First-principles data

orthorhombic Pb8Mg2Te5SSe4 [Amm2] by PET-OMat-S (machine-learned potential) -> unit cell volume 1257 Å³, number of formula units Z 2
Te [Pm-3m] by r2SCAN meta-GGA -> unit cell volume (1 atom) 32.40 Å³
SrCrCoPdP3 [Pc] by r2SCAN meta-GGA -> unit-cell volume 1191 Å³, number of atoms in the cell 70, volume per atom 17.01 Å³
tetragonal EuHCl [P4/nmm] by PET-OMat-S (machine-learned potential) -> cell volume 112.9 Å³, number of formula units Z 2
orthorhombic Tl2AgSb [Amm2] by GGA-PBEsol -> cell volume V (Z = 2) 221.5 Å³
tetragonal Mn5Fe3N2 [I4/mmm] by GGA-PBEsol (remark: doubtful) -> cell volume V 197.1 Å³, number of atoms in the cell 20, volume per atom 9.853 Å³
monoclinic Ti8V4Pd3Au [Cm] by r2SCAN meta-GGA -> unit cell volume (Z = 2) 487.9 Å³, volume per atom 15.25 Å³
hexagonal Zr3Ir3BeP2 [P-62m] by r2SCAN meta-GGA -> unit cell volume 135.9 Å³, number of formula units Z 1
monoclinic Ta2CN [C2/m] by GGA-PBE -> unit-cell volume 176.3 Å³, number of formula units Z 4
LiCaN [Pnma] by r²SCANh -> unit cell volume (12 atoms) 169.0 Å³
tetragonal TaIrNi2 [P4/mmm] by BLYP -> unit cell volume 55.69 Å³, number of atoms in the cell 4
cubic TaRh2Al [Fm-3m] by WC -> unit cell volume 237.9 Å³, number of formula units Z 4, volume per atom 14.87 Å³
tetragonal Hf6Fe16Ga7 [I4/mmm] by r2SCAN meta-GGA -> cell volume 832.9 Å³, number of formula units Z 2
Sn3Si5 [P-43m] by DFT-LDA -> unit cell volume 193.0 Å³, number of formula units Z 1, volume per atom 24.13 Å³
cubic Y3Ni11 [Fm-3m] by r2SCAN meta-GGA -> conventional cell volume (Z = 8) 1593 Å³, volume per atom 14.22 Å³
orthorhombic LiZrNbCo [Pmm2] by GGA-PBE -> unit cell volume (Z = 2) 126.9 Å³
cubic Ba2FeZrO6 [Fm-3m] by r²SCAN+U -> unit cell volume 542.0 Å³, number of atoms in the cell 40
trigonal La2O2Se [P-3m1] by vdW-DF-cx -> conventional cell volume 101.3 Å³, number of formula units Z 1
rhombohedral CsOsBr6 [R-3m] by vdW-DF2 -> conventional cell volume (hexagonal axes) 924.6 Å³, number of formula units Z 3
fcc Rh by CHGNet 0.3.0 (machine-learned potential) -> unit cell volume 56.95 Å³, number of atoms in the cell 4
NdCoSi [P4/nmm] by r2SCAN meta-GGA -> cell volume V 114.3 Å³, number of formula units Z 2
monoclinic Zr2PtNiSi4 [Pm] by DFT-LDA -> cell volume V 124.9 Å³, number of formula units Z 1, volume per atom 15.61 Å³
rhombohedral CoNi3Fe4 [R3m] by EAM (force field) -> unit-cell volume (hexagonal axes) 270.5 Å³, number of atoms in the cell 24
trigonal HfSeS [P3m1] by GGA-PBE -> volume of the unit cell (Z = 1) 83.40 Å³